r²SCAN run on Y2Cu4AlGe3 (space group P-4m2) finished: E_above_hull = 16 meV/atom, cohesive energy E_c = 4.46 eV atom⁻¹, DOS at the Fermi level = 0.30 per eV per atom, Sommerfeld constant without mass enhancement = 7.1 mJ/(mol K²), density = 6.77 g/cm^3
PBEsol+DMFT run on MnB4 (space group Immm), (100) biaxial strain, ε = -1.2% finished: electronic specific heat coefficient C_el/T = 11.885 mJ/(mol K²)
r²SCAN run on CaCuSi2 (space group Cmcm) finished: E_above_hull = 39 meV/atom, cohesive energy E_c = 4.25 eV atom⁻¹, DOS at the Fermi level = 0.26 per eV per atom, Sommerfeld constant without mass enhancement = 2.44 mJ/(mol K²), density = 3.80 g/cm^3
r²SCAN run on CaScHf2N4 (space group Imma) finished: E_above_hull = 27 meV/atom, cohesive energy E_c = 6.69 eV atom⁻¹, DOS at the Fermi level = 0.15 per eV per atom, Sommerfeld constant without mass enhancement = 2.80 mJ/(mol K²), density = 8.51 g/cm^3, heat of formation with spin-orbit effects included = -1.935 eV atom⁻¹
r²SCAN run on PdAuZn4 (space group C2/m) finished: E_above_hull = 101 meV/atom, cohesive energy E_c = 2.46 eV atom⁻¹, DOS at the Fermi level = 0.36 per eV per atom, Sommerfeld constant without mass enhancement = 5.10 mJ/(mol K²), density = 10.04 g/cm^3, heat of formation with spin-orbit effects included = -0.233 eV atom⁻¹
r²SCAN run on LaY2Al (space group P4/mmm) finished: E_above_hull = 35 meV/atom, cohesive energy E_c = 4.16 eV atom⁻¹, DOS at the Fermi level = 0.64 per eV per atom, Sommerfeld constant without mass enhancement = 6.04 mJ/(mol K²), density = 4.85 g/cm^3
PBEsol+DMFT run on Hf2NbC2N (space group I4mm) finished: electronic specific heat coefficient C_el/T = 4.182 mJ/(mol K²)
r²SCAN run on SmAg2Si2 (space group I4/mmm) finished: E_above_hull = 0.0 meV/atom, DOS at the Fermi level = 0.20 per eV per atom, Sommerfeld constant without mass enhancement = 2.35 mJ/(mol K²), density = 7.48 g/cm^3
r2SCAN, quasi-harmonic to first order, at constant pressure, with the electrons' part, if any run on ScTi2N3 (space group P-3m1) finished: C_P (r²SCAN, T = 300 K) = 112.8 J/(mol K)
PBEsol+DMFT run on V2Ni3 (space group Cmcm), (001) surface, 6.1 Å film finished: electronic specific heat coefficient C_el/T = 36.050 mJ/(mol K²)
r²SCAN run on SrPd4In2 (space group I4/mcm) finished: E_above_hull = 6 meV/atom, cohesive energy E_c = 3.95 eV atom⁻¹, DOS at the Fermi level = 0.42 per eV per atom, Sommerfeld constant without mass enhancement = 6.93 mJ/(mol K²), density = 8.70 g/cm^3
PBEsol+DMFT run on WV2Si6 (space group C222) finished: electronic specific heat coefficient C_el/T = 12.438 mJ/(mol K²)